First-principles data

r²SCAN run on Bi₂CaF₄S₂ (#139) finished: magnetic moment = 0.00 μB per formula unit
r²SCAN run on C₂STi₅ (#63) finished: magnetic moment = 0.00 μB per formula unit
r2SCAN+rVV10 run on Cd₂Te₆Tl₃U (#12) finished: magnetic moment = 0.00 μB per formula unit
r²SCAN run on Th₂FeRuC₂H₂ (#47) finished: magnetic moment = 0.00 μB per formula unit
r2SCAN+rVV10 run on Mn2NiBe (P4/mmm) finished: magnetic moment = 0.00 μB per formula unit
r²SCAN run on CrFe₄NiO₈ (#44) (remark: another spin order may be lower) finished: magnetic moment = 14.01 μB per formula unit
r2SCAN+rVV10 run on cobalt monocarbide (#156) (remark: the magnetic order is undecided) finished: magnetic moment = 1.8 μB per formula unit
PBEsol run on NiZrO3 (R-3) finished: magnetic moment = 0.00 μB per formula unit
PBEsol run on Co₈PtRh₂ (#12) finished: magnetic moment = 14.94 μB per formula unit
r²SCAN run on pyrite-type ruthenium disulfide finished: magnetic moment = 0.00 μB per formula unit
r2SCAN+rVV10 run on Mo₂STe₃ (#187) finished: magnetic moment = 0.00 μB per formula unit
r²SCAN run on antiperovskite Ca₃GeN (remark: the magnetic order is undecided) finished: magnetic moment = 0.56 μB per formula unit